| Crystal | Symmetry | expt. | Functional | Result |
|---|---|---|---|---|
| monoclinic Au2AsP2 | C2/m | - | HSE06 with spin–orbit coupling | intrinsic carrier concentration ni at T = 300 K 4.5e+18 per cm³; intrinsic carrier concentration ni at T = 600 K 1.2e+19 per cm³; intrinsic carrier concentration ni at T = 900 K 2.4e+19 per cm³ |
| orthorhombic Ti3NiRh2GaAl2 | Amm2 | - | DFT (r2SCAN) | Drude plasma frequency 1.42 eV; √⟨v_F²⟩ 2.41 ×10⁵ m/s; ρλ 61.4 ×10⁻¹⁶ Ω m²; minimum plasma frequency 0.68 eV; ωp,max 2.27 eV; ρλ along the most favorable axis 25.0 ×10⁻¹⁶ Ω m² |
| NaCl-type BaS | - | formation enthalpy -440 kJ/mol, or -2.3 eV/atom (NaCl type (B1), 298 K) | DFT (r2SCAN) | E_form -2.40 eV atom⁻¹ |
| tetragonal Hg2SnSe4 | I-42m | - | hybrid DFT (HSE06) | theoretical Eg (direct) 1.08 eV; theoretical band-gap energy (incl. SOC) 0.95 eV; theoretical smallest direct gap including spin–orbit coupling (SOC) 0.95 eV |